Computed values

PBE predicts that wolframite-type magnesium molybdate (#13) has a net magnetic moment of 0.00 μB per formula unit.
PBEsol predicts that trigonal VTi₄Ge₃ (#162) has a total magnetic moment per formula unit of 0.00 μB.
r²SCAN predicts that hexagonal V₃Ta₂Si (#194) has a net magnetic moment of 0.00 μB/formula unit.
r²SCAN gives Tb5Au2Bi (I4/mcm) (remark: 4f moments left out) a total spin moment of 0.00 μB per formula unit.
r²SCAN predicts that rock-salt ScSe (Fm-3m) has a magnetic moment of 0.00 μB/formula unit.
r²SCAN predicts that tetragonal Dy₂SbO₂ (#139) (remark: 4f moments left out) has a total spin moment of 0.00 μB/formula unit.
PBE gives rhombohedral Cr₃PO₇ (#160) (remark: another spin order may be lower) a net magnetic moment of 9.00 μB per formula unit.
r2SCAN+rVV10 gives NiNb6S14 (R3) a total magnetic moment of 0.00 μB/formula unit.
HSE06 gives orthorhombic Fe₂OSe (#65) a total magnetic moment of 0.00 μB per formula unit.
r²SCAN predicts that trigonal ScGeAsO₆ (#149) has a magnetic moment per formula unit of 0.00 μB.
r2SCAN+rVV10 gives tetragonal AgTmTe₂ (#122) (remark: 4f moments left out) a net magnetic moment per formula unit of 0.00 μB.
r2SCAN+U gives CuMnO3 (P1) a magnetic moment of 2.0 μB per formula unit.